Calculated properties

Compound, Space group, Method, Result
rhombohedral CaZrO3, #148, r2SCAN, unit cell volume (hexagonal axes) 409.8 Å³; number of atoms in the cell 30; volume per atom 13.66 Å³
Sr3SiO5, I4/mcm, r2SCAN, conventional cell volume (Z = 4) 510.1 Å³; volume per atom 14.17 Å³
C8H6ClN2S2, P21, r²SCAN+rVV10, cell volume V (Z = 4) 880.1 Å³
orthorhombic Zr3Ge3N8, #44, MACE-MPA-0 (machine-learned potential), volume of the conventional unit cell (Z = 2) 348.1 Å³; volume per atom 12.43 Å³
orthorhombic RbK3C4O4, #38, PBEsol, cell volume V 395.8 Å³; number of formula units Z 2
type-I clathrate Ba4Si23, -, r2SCAN, conventional cell volume (Z = 2) 1109 Å³; volume per atom 20.53 Å³
tetragonal ordered Mg0.25Cd0.25Zn0.5Te, #111, PBEsol, unit cell volume 245.9 Å³; number of atoms in the cell 8; volume per atom 30.74 Å³
Cs2Cu2Cl2IBr, Amm2, PBEsol, unit-cell volume 488.0 Å³; number of formula units Z 2; volume per atom 30.50 Å³
RbSrBi, P4/nmm, r²SCAN+rVV10, unit cell volume (6 atoms) 281.5 Å³; volume per atom 46.91 Å³
orthorhombic SiS, #36, r²SCAN+D3(BJ), cell volume V (8 atoms) 175.8 Å³; volume per atom 21.98 Å³
orthorhombic Ca4NiO5, #51, r²SCAN+U, unit cell volume (40 atoms) 508.8 Å³; volume per atom 12.72 Å³
zinc-blende CdTe, #216, PBEsol, conventional cell volume (Z = 4) 274.9 Å³
SrNiSi2O6, C2/c, rigid-ion Morse (force field), unit-cell volume 469.7 Å³; number of formula units Z 4
tetragonal SnGeO4, #113, PBEsol, unit cell volume 129.2 Å³; number of formula units Z 2
tetragonal Pb2RuTiO6, #87, SevenNet-0 (machine-learned potential), unit cell volume 250.8 Å³; number of formula units Z 2; volume per atom 12.54 Å³
monoclinic ZrSn2S4Se2, #8, PET-OMat-S+D3(BJ) (machine-learned potential), cell volume V 423.5 Å³; number of formula units Z 2